Simulation summary

Task: estimate the r²SCAN shifted to the HSE06 gap result for Ba3UN4 (Fmm2, orthorhombic).
Answer: RI (long-wavelength limit) 2.52, electronic dielectric constant 6.33, real part of the complex refractive index at 589 nm 2.80, zero-frequency electronic birefringence Δn(0) 0.132, birefringence Δn at 589 nm 0.130 and lowest photon energy with direct absorption coefficient α_dir ≥ 1 μm⁻¹ 2.23 eV

Task: estimate the r²SCAN shifted to the HSE06 gap result for Gd3Y13O24 (C2, monoclinic).
Answer: RI (long-wavelength limit) 1.90, electronic dielectric constant 3.60, real part of the complex refractive index at 589 nm 1.93, zero-frequency electronic birefringence Δn(0) 0.000, birefringence Δn at 589 nm 0.000 and Abbe number 44

Q: What does r²SCAN+rVV10 shifted to the HSE06 gap give for ordered MgSnAs0.5P1.5 (C2, monoclinic)?
A: The RI (long-wavelength limit) is 2.91, the electronic dielectric constant is 8.44, the real part of the complex refractive index at 589 nm is 3.42, the zero-frequency electronic birefringence Δn(0) is 0.040, the birefringence Δn at 589 nm is 0.059 and the lowest photon energy with direct absorption coefficient α_dir ≥ 1 μm⁻¹ is 2.02 eV.

Task: estimate the r²SCAN+rVV10 shifted to the HSE06 gap result for Tl5Br4F (I4/mmm).
Answer: RI (long-wavelength limit) 2.22, electronic dielectric constant 4.93, real part of the complex refractive index at 589 nm 2.37, zero-frequency electronic birefringence Δn(0) 0.023, birefringence Δn at 589 nm 0.062 and lowest photon energy with direct absorption coefficient α_dir ≥ 1 μm⁻¹ 2.46 eV

Q: What does r²SCAN shifted to the HSE06 gap give for KCu4(AsO4)3 (C2/c)?
A: The RI (long-wavelength limit) is 1.87, the electronic dielectric constant is 3.51, the real part of the complex refractive index at 589 nm is 1.92, the zero-frequency electronic birefringence Δn(0) is 0.208, the birefringence Δn at 589 nm is 0.246 and the Abbe number is 23.

Task: estimate the r²SCAN shifted to the HSE06 gap result for BaMgH3F (Cmcm, orthorhombic).
Answer: RI (long-wavelength limit) 1.83, electronic dielectric constant 3.35, real part of the complex refractive index at 589 nm 1.88, zero-frequency electronic birefringence Δn(0) 0.023, birefringence Δn at 589 nm 0.033 and Abbe number 23

Task: estimate the r²SCAN+rVV10 shifted to the HSE06 gap result for ordered SnSe0.5S1.5 (R-3m, rhombohedral).
Answer: RI (long-wavelength limit) 2.67, electronic dielectric constant 7.12, real part of the complex refractive index at 589 nm 2.89, zero-frequency electronic birefringence Δn(0) 0.162, birefringence Δn at 589 nm 0.186 and lowest photon energy with direct absorption coefficient α_dir ≥ 1 μm⁻¹ 2.34 eV

Q: What does r²SCAN+U shifted to the HSE06 gap give for Li2FeP2O7 (P21, monoclinic)?
A: The RI (long-wavelength limit) is 1.61, the electronic dielectric constant is 2.58, the real part of the complex refractive index at 589 nm is 1.62, the zero-frequency electronic birefringence Δn(0) is 0.013, the birefringence Δn at 589 nm is 0.014 and the Abbe number is 65.

Task: estimate the r²SCAN shifted to the HSE06 gap result for AcOF (R-3m).
Answer: RI (long-wavelength limit) 1.79, electronic dielectric constant 3.19, real part of the complex refractive index at 589 nm 1.81, zero-frequency electronic birefringence Δn(0) 0.015, birefringence Δn at 589 nm 0.016 and Abbe number 56

Task: estimate the r²SCAN shifted to the HSE06 gap result for NaLaOsH6 (F-43m, cubic).
Answer: RI (long-wavelength limit) 2.20, electronic dielectric constant 4.86, real part of the complex refractive index at 589 nm 2.28, Abbe number 21, lowest photon energy with direct absorption coefficient α_dir ≥ 1 μm⁻¹ 4.00 eV and calculated energy difference ΔE (absorption onset minus band gap) 0.27 eV

Q: What does r²SCAN+U shifted to the HSE06 gap give for Rb3UO4 (Cmmm, orthorhombic)?
A: The RI (long-wavelength limit) is 1.80, the electronic dielectric constant is 3.26, the real part of the complex refractive index at 589 nm is 1.84, the zero-frequency electronic birefringence Δn(0) is 0.122, the birefringence Δn at 589 nm is 0.131 and the Abbe number is 32.

Q: What does r²SCAN shifted to the HSE06 gap give for EuMnSbF (P4/nmm, tetragonal)?
A: The RI (long-wavelength limit) is 2.95, the electronic dielectric constant is 8.71, the real part of the complex refractive index at 589 nm is 2.89, the zero-frequency electronic birefringence Δn(0) is 0.163, the birefringence Δn at 589 nm is 0.240 and the lowest photon energy with direct absorption coefficient α_dir ≥ 1 μm⁻¹ is 1.39 eV.